1. Fe4Al11 in P-1: r2SCAN C24 -5.5 GPa, C25 -7.6 GPa, C26 -16.1 GPa, C34 2.8 GPa, C35 -12.0 GPa, C36 9.7 GPa